hexagonal PrBr₃ (P6₃/m, No. 176) by r²SCAN+rVV10 => unit cell volume 242.1 Å³, number of formula units Z 2, volume per atom 30.26 Å³
cubic ScNiCuZn (F4̄3m, No. 216) by PET-OMat-S (machine-learned potential) => unit cell volume (16 atoms) 228.4 Å³
orthorhombic Hf₅SnSe₁₂ (F222, No. 22) by SG4 => unit cell volume 1791 Å³, number of atoms in the cell 72
rhombohedral Ti₂NbSe₆ (R3̄, No. 148) by HSE06+D3(BJ) => conventional cell volume (hexagonal axes) 541.1 Å³, number of atoms in the cell 27
LuWO4 (Cmmm) by r²SCAN-L => unit cell volume 152.4 Å³, number of atoms in the cell 12
CaV2O5 (Pmmn) by r2SCAN meta-GGA => unit cell volume (Z = 2) 199.2 Å³
monoclinic Y₂Ti₂SiO₉ (C2/m, No. 12) by r2SCAN meta-GGA => volume of the conventional unit cell (Z = 4) 645.7 Å³
A15 Ti₃Ir by r²SCAN-L => conventional cell volume (Z = 2) 125.5 Å³
Cu3InSb (P-6m2) by WC => cell volume 85.84 Å³, number of formula units Z 1
tetragonal Mg₃HfAu₄ (P4/mmm, No. 123) by BLYP => unit cell volume (Z = 1) 153.5 Å³, volume per atom 19.19 Å³
Zn4SSe2Te (Pmm2) by GGA-PBEsol => cell volume V 182.6 Å³, number of formula units Z 1, volume per atom 22.83 Å³
rhombohedral NaGaSiO₄ (R3, No. 146) by r2SCAN meta-GGA => cell volume (hexagonal axes, Z = 18) 1656 Å³, volume per atom 13.14 Å³
Au12Ge (Im-3) by r2SCAN meta-GGA => cell volume 465.1 Å³, number of atoms in the cell 26
orthorhombic Zr₄Ti₄Zn₄GaSi₃ (I222, No. 23) by GGA-PBEsol => conventional cell volume (Z = 2) 514.1 Å³
ZrPtGe (F-43m) by PET-OMat-S (machine-learned potential) => unit-cell volume (12 atoms) 238.9 Å³
monoclinic Fe₆Co₂PtNi₃ (Pm, No. 6) by EAM (force field) => conventional cell volume 137.4 Å³, number of atoms in the cell 12
Sc3IrZn2 (P4/mmm) by r2SCAN meta-GGA => unit cell volume 107.1 Å³, number of atoms in the cell 6
KMnCrF6 (P-31c) by r²SCAN+U => conventional cell volume (Z = 2) 284.9 Å³
cubic Rh₂MnAl (Fm3̄m, No. 225) by r2SCAN meta-GGA => unit-cell volume (Z = 4) 217.4 Å³, volume per atom 13.59 Å³
triclinic WP₂Se₇ (P1̄, No. 2) by r²SCAN+rVV10 => unit-cell volume (Z = 4) 1002 Å³
GaAl5Sb6 (P3m1) by PET-OMat-S+D3(BJ) (machine-learned potential) => cell volume V 349.0 Å³, number of formula units Z 1, volume per atom 29.09 Å³
BePb4SSe4 (I4/m) by PET-MAD-S 1.6 (machine-learned potential) => volume of the unit cell 525.9 Å³, number of formula units Z 2, volume per atom 26.29 Å³
Hf2MoTiO8 (Pm) by GGA-PBEsol (remark: not the ground state) => cell volume (12 atoms) 129.0 Å³
m-Li₂ZrO₃ by r2SCAN meta-GGA => volume of the conventional unit cell 242.9 Å³, number of formula units Z 4